r2SCAN run on hexagonal intermetallic NiRu5 in P-62m finished: volume of the conventional unit cell = 78.18 Å³, number of formula units Z = 1
TPSS run on 2H-SiGe finished: volume of the conventional unit cell (4 atoms) = 84.24 Å³
PET-OMat-S (machine-learned potential) run on tetragonal intermetallic NbRh2Sn in I4/mmm finished: volume of the conventional unit cell (Z = 2) = 131.9 Å³
r2SCAN run on GdTe in Fm-3m finished: volume of the conventional unit cell (8 atoms) = 241.3 Å³, volume per atom = 30.16 Å³